Simulation summary

Sr2NiAgAs4 (Amm2) / r2SCAN / C<sub>11</sub> 110 GPa / C<sub>12</sub> 47.3 GPa / C<sub>13</sub> 52.7 GPa / C<sub>22</sub> 95.0 GPa / C<sub>23</sub> 54.4 GPa / C<sub>33</sub> 121 GPa
KSnSb (P6<sub>3</sub>mc), temperature: 300 K / r2SCAN+rVV10 / lattice thermal conductivity (k<sub>L</sub>) 2.4 W m-1 K-1 / isotopically pure lattice thermal conductivity 2.4 W m-1 K-1 / phonon thermal conductivity for a grain size of 100 nm 1.5 W m-1 K-1 / lattice thermal diffusivity (D<sub>lat</sub>) 2.1 mm²/s / constant-volume heat capacity 1.12 MJ/(m³ K) / C<sub>v</sub>-weighted anharmonic phonon linewidth as % of frequency 2.2
LaY6Se8 (Fm-3m) / r2SCAN+rVV10 / ΔE<sub>f</sub> -2.1 eV per atom
Si<sub>0.0625</sub>Ge<sub>0.84375</sub>Sn<sub>0.09375</sub>/Zn<sub>0.5625</sub>Cd<sub>0.4375</sub>S<sub>0.6875</sub>Se<sub>0.3125</sub>, (110) orientation, at the in-plane lattice constant of Ge / HSE06+SOC / valence band step from Zn<sub>0.5625</sub>Cd<sub>0.4375</sub>S<sub>0.6875</sub>Se<sub>0.3125</sub> to Si<sub>0.0625</sub>Ge<sub>0.84375</sub>Sn<sub>0.09375</sub> 1.946 eV / calculated band gap of Si<sub>0.0625</sub>Ge<sub>0.84375</sub>Sn<sub>0.09375</sub> 0.433 eV / calculated band gap of Zn<sub>0.5625</sub>Cd<sub>0.4375</sub>S<sub>0.6875</sub>Se<sub>0.3125</sub> 2.290 eV